SCAN gives Pb4(BO3)2(SO4) (space group No. 14) a volume of the unit cell of 993.5 Å³ and a number of formula units Z of 4. PBEsol predicts that MgZnSeS (space group No. 109) has a volume of the unit cell (16 atoms) of 287.7 Å³ and a volume per atom of 17.98 Å³. r²SCAN gives BaRh3As2 (space group No. 191) a volume of the unit cell (6 atoms) of 111.1 Å³. r2SCAN+U predicts that K2MgMnF6 (space group No. 123) has a volume of the unit cell of 137.4 Å³ and a number of formula units Z of 1. HSE06 predicts that SrBaCu2As2 (space group No. 164) has a volume of the unit cell of 143.5 Å³, a number of atoms in the cell of 6 and a volume per atom of 23.91 Å³. TPSS predicts that CaSn2Se3 (space group No. 164) has a volume of the unit cell of 164.8 Å³ and a number of atoms in the cell of 6. PBEsol gives BePbSSe (space group No. 160) a volume of the unit cell (hexagonal axes) of 290.3 Å³ and a number of formula units Z of 3. r²SCAN gives Ti2TaGe6 (space group No. 21) a volume of the unit cell of 284.8 Å³ and a number of formula units Z of 2. PET-OMAD-S (machine-learned potential) predicts that Y2BiAs (space group No. 123) has a volume of the unit cell of 108.5 Å³ and a number of formula units Z of 1. r2SCAN+rVV10 predicts that BaAu2SiSe3S (space group P1) has a volume of the unit cell (Z = 1) of 209.8 Å³ and a volume per atom of 26.23 Å³. PBEsol gives Na3AsSe4 (space group No. 114) a volume of the unit cell of 387.5 Å³, a number of formula units Z of 2 and a volume per atom of 24.22 Å³. r2SCAN+D4 predicts that BeCd4Se5 (space group R3m) has a volume of the unit cell (hexagonal axes) of 785.4 Å³ and a number of formula units Z of 3.